Computed values

r²SCAN+rVV10 predicts that MnSe4SiTl2 (No. 121) has a mean Tl Bader volume of 27.1 Å3, a mean Mn Bader volume of 15.1 Å3, a mean Si Bader volume of 8.6 Å3 and a mean Se Bader volume of 32.4 Å3.
r2SCAN gives Cu2Mg4Y (No. 136) a mean Y Bader volume of 18.5 Å3, a mean Mg Bader volume of 10.0 Å3 and a mean Cu Bader volume of 41.5 Å3.
r2SCAN gives N2OZr2 (No. 1) a mean Zr Bader volume of 10.9 Å3, a mean O Bader volume of 13.5 Å3 and a mean N Bader volume of 15.0 Å3.
r²SCAN+rVV10 gives Cs2WSe4 (Pnma) a mean Cs Bader volume of 38.1 Å3, a mean W Bader volume of 17.3 Å3 and a mean Se Bader volume of 39.8 Å3.
r²SCAN+rVV10 gives FeNb4S8 (No. 12) a mean Fe Bader volume of 10.1 Å3, a mean Nb Bader volume of 12.9 Å3 and a mean S Bader volume of 21.4 Å3.
r2SCAN predicts that N8Na4PdU3 (No. 12) has a mean Na Bader volume of 8.9 Å3, a mean Pd Bader volume of 18.4 Å3, a mean U Bader volume of 15.7 Å3 and a mean N Bader volume of 15.9 Å3.
r2SCAN predicts that Ga7Hf (No. 225) has a mean Hf Bader volume of 15.4 Å3 and a mean Ga Bader volume of 17.7 Å3.
r2SCAN predicts that LiBaAgAs2 (I-4m2) has a mean Li Bader volume of 3.8 Å3, a mean Ba Bader volume of 26.6 Å3, a mean Ag Bader volume of 22.5 Å3 and a mean As Bader volume of 30.4 Å3.
r2SCAN gives La3NiGa2 (Pnma) a mean La Bader volume of 26.6 Å3, a mean Ni Bader volume of 19.6 Å3 and a mean Ga Bader volume of 30.0 Å3.
r²SCAN+U gives Ag3F8Mn (No. 21) a mean Ag Bader volume of 19.7 Å3, a mean Mn Bader volume of 6.2 Å3 and a mean F Bader volume of 14.9 Å3.
r²SCAN+rVV10 gives C10H15ClCuN2O2S (No. 2) a mean N Bader volume of 12.7 Å3, a mean H Bader volume of 5.9 Å3, a mean Cu Bader volume of 11.9 Å3, a mean C Bader volume of 9.3 Å3, a mean O Bader volume of 15.4 Å3 and a mean S Bader volume of 20.3 Å3.
r2SCAN predicts that Sn2TaTi5 (No. 139) has a mean Ti Bader volume of 13.4 Å3, a mean Ta Bader volume of 25.9 Å3 and a mean Sn Bader volume of 26.1 Å3.
r2SCAN gives Ho3NSe3 (C2/c) a mean Ho Bader volume of 15.7 Å3, a mean N Bader volume of 18.7 Å3 and a mean Se Bader volume of 33.7 Å3.
r2SCAN predicts that CePaO4 (I41/amd) has a mean Ce Bader volume of 16.2 Å3, a mean Pa Bader volume of 15.4 Å3 and a mean O Bader volume of 12.7 Å3.
r2SCAN gives Cu3SnSe2S2 (C2) a mean Cu Bader volume of 14.1 Å3, a mean Sn Bader volume of 20.1 Å3, a mean Se Bader volume of 27.6 Å3 and a mean S Bader volume of 24.0 Å3.
r²SCAN+rVV10 gives LaBi3Se6 (P21/m) a mean La Bader volume of 21.7 Å3, a mean Bi Bader volume of 24.4 Å3 and a mean Se Bader volume of 32.9 Å3.
r²SCAN+rVV10 gives HgRuBr6 (C2/m) a mean Hg Bader volume of 22.2 Å3, a mean Ru Bader volume of 13.9 Å3 and a mean Br Bader volume of 32.6 Å3.
r2SCAN gives AlCTaTi (No. 164) a mean Ti Bader volume of 10.0 Å3, a mean Ta Bader volume of 15.3 Å3, a mean Al Bader volume of 19.1 Å3 and a mean C Bader volume of 11.9 Å3.
r2SCAN predicts that Hf4Ga3Al (Pmm2) has a mean Hf Bader volume of 16.5 Å3, a mean Ga Bader volume of 22.0 Å3 and a mean Al Bader volume of 17.2 Å3.
r2SCAN gives Al14Co3Y2 (No. 194) a mean Y Bader volume of 15.9 Å3, a mean Co Bader volume of 28.1 Å3 and a mean Al Bader volume of 12.8 Å3.
r²SCAN+U gives CaMoNiO9P2 (No. 62) a mean Ca Bader volume of 12.8 Å3, a mean Ni Bader volume of 9.1 Å3, a mean Mo Bader volume of 11.2 Å3, a mean P Bader volume of 2.8 Å3 and a mean O Bader volume of 15.0 Å3.
r²SCAN+U gives Ba2O5Ti2 (No. 74) a mean Ba Bader volume of 22.6 Å3, a mean Ti Bader volume of 11.0 Å3 and a mean O Bader volume of 13.6 Å3.
r2SCAN gives NbZn7 (Fm-3m) a mean Nb Bader volume of 15.9 Å3 and a mean Zn Bader volume of 14.7 Å3.
r2SCAN predicts that ScMgCuAg (F-43m) has a mean Sc Bader volume of 11.7 Å3, a mean Mg Bader volume of 6.2 Å3, a mean Cu Bader volume of 23.9 Å3 and a mean Ag Bader volume of 28.3 Å3.
r2SCAN predicts that CoFeGe4 (No. 65) has a mean Fe Bader volume of 12.4 Å3, a mean Co Bader volume of 12.8 Å3 and a mean Ge Bader volume of 18.6 Å3.
r2SCAN gives Bi2CaF8 (No. 12) a mean Ca Bader volume of 12.6 Å3, a mean Bi Bader volume of 15.9 Å3 and a mean F Bader volume of 13.4 Å3.
r2SCAN predicts that CuRh (No. 166) has a mean Rh Bader volume of 14.6 Å3 and a mean Cu Bader volume of 11.0 Å3.
r²SCAN+rVV10 predicts that K3SSbSe3 (No. 161) has a mean K Bader volume of 21.9 Å3, a mean Sb Bader volume of 21.1 Å3, a mean Se Bader volume of 40.6 Å3 and a mean S Bader volume of 36.9 Å3.
r2SCAN gives YNi6As4 (P-6m2) a mean Y Bader volume of 14.2 Å3, a mean Ni Bader volume of 11.6 Å3 and a mean As Bader volume of 16.8 Å3.
r²SCAN+U predicts that betaII-lithium manganese silicate has a mean Li Bader volume of 3.0 Å3, a mean Mn Bader volume of 11.8 Å3, a mean Si Bader volume of 2.8 Å3 and a mean O Bader volume of 15.8 Å3.
r²SCAN+rVV10 predicts that AgInAl4Se8 (C2) has a mean Ag Bader volume of 22.7 Å3, a mean In Bader volume of 20.6 Å3, a mean Al Bader volume of 6.4 Å3 and a mean Se Bader volume of 35.6 Å3.
r2SCAN gives AuCuSi (No. 69) a mean Cu Bader volume of 12.1 Å3, a mean Au Bader volume of 22.3 Å3 and a mean Si Bader volume of 13.0 Å3.